First-principles data

At the PBEsol level, Al2B2AsP3 (Pm, monoclinic) shows a lowest zone-center optical phonon frequency (negative if imaginary) of 93.42 cm^-1.

According to HSE06, AlAg2Ca2 (Immm, orthorhombic) has a lowest zone-center optical phonon frequency (negative if imaginary) of 84.97 cm^-1.

According to SG4, Rh2BaSb (R-3m, rhombohedral) has a lowest zone-center optical phonon frequency (negative if imaginary) of 59.23 cm^-1.

According to HSE06, MnCu2SiSe4 (I-42m, tetragonal) (+0.8% biaxial strain in the (001) plane) has a lowest zone-center optical phonon frequency (negative if imaginary) of 57.63 cm^-1.

At the rVV10 level, SnGaMg4 (P4/mmm, tetragonal) shows a lowest zone-center optical phonon frequency (negative if imaginary) of 80.54 cm^-1.

According to r2SCAN, NiPd2 (I4/mmm, tetragonal) (+3% uniaxial strain along [001], other dimensions held) (remark: doubtful: the result may have an error that comes from the set-up or the analysis) has a lowest zone-center optical phonon frequency (negative if imaginary) of -78.66 cm^-1.

At the HSE06+D3 level, Ga2TeSe (P-6m2) shows a lowest zone-center optical phonon frequency (negative if imaginary) of 13.37 cm^-1.

According to r2SCAN, Al2GaIn2Sb5 (I-4m2, tetragonal) has a lowest zone-center optical phonon frequency (negative if imaginary) of 38.85 cm^-1, an average κL at room temperature of 13.69 W/(m K), a basal-plane (⊥ c) lattice thermal conductivity at room temperature of 16.17 W/(m K) and an average κL at room temperature (isotopically pure) of 13.83 W/(m K).

At the HSE06 level, Mo2HfSiC4 (P3m1, trigonal) shows a lowest zone-center optical phonon frequency (negative if imaginary) of 70.84 cm^-1.

At the SevenNet-l3i5+D3(BJ) (machine-learned potential) level, GaLuCO (R-3m, rhombohedral) shows a lowest zone-center optical phonon frequency (negative if imaginary) of 65.76 cm^-1.

According to PET-OMAD-S (machine-learned potential), MoSe3 (P21/c) has a lowest zone-center optical phonon frequency (negative if imaginary) of 14.54 cm^-1.

At the PET-MAD-S 1.6 (machine-learned potential) level, Ga3AlS2Se4 (Cm, monoclinic) shows a lowest zone-center optical phonon frequency (negative if imaginary) of 58.82 cm^-1.

At the PBEsol level, Al3InP3Sb (Pmm2, orthorhombic) (-1.5% biaxial strain in the (001) plane) shows a lowest zone-center optical phonon frequency (negative if imaginary) of 59.07 cm^-1.

At the HSE06 level, WSnBaO6 (P312, trigonal) shows a lowest zone-center optical phonon frequency (negative if imaginary) of 79.33 cm^-1.

According to r2SCAN, scandium dioxide (ScO2) (P-1, triclinic) (+1% uniaxial strain along [001]) has a lowest zone-center optical phonon frequency (negative if imaginary) of 90.37 cm^-1.

According to PET-OMat-S (machine-learned potential), ReCaF6 (R-3, rhombohedral) has a lowest zone-center optical phonon frequency (negative if imaginary) of 27.39 cm^-1.

According to optPBE-vdW, BaRa3O4 (Cmmm, orthorhombic) has a lowest zone-center optical phonon frequency (negative if imaginary) of 42.99 cm^-1.

At the PBEsol level, Ge5Sn3 (R3m, rhombohedral) shows a lowest zone-center optical phonon frequency (negative if imaginary) of 36.52 cm^-1.

According to PBEsol, AlNiRuNb (P4mm, tetragonal) has a lowest zone-center optical phonon frequency (negative if imaginary) of 144.8 cm^-1.

According to r2SCAN, In5As4Sb (I-4) (+2.4% shear strain between [001] and [110]) has a lowest zone-center optical phonon frequency (negative if imaginary) of 56.61 cm^-1.

At the PET-OMAD-S (machine-learned potential) level, rocksalt tin selenide (-1.2% uniaxial strain along [110]) shows a lowest zone-center optical phonon frequency (negative if imaginary) of 15.58 cm^-1.

According to PET-OMat-S (machine-learned potential), AlGaY3N5 (R3m, rhombohedral) (on the lattice of In3GaAlN5) has a lowest zone-center optical phonon frequency (negative if imaginary) of -29.48 cm^-1.

According to r2SCAN+D3(BJ), WTiS2Te2 (P3m1, trigonal) has a lowest zone-center optical phonon frequency (negative if imaginary) of 23.61 cm^-1.

At the r2SCAN level, Pb7Ge9 (P3m1) shows a lowest zone-center optical phonon frequency (negative if imaginary) of 13.53 cm^-1.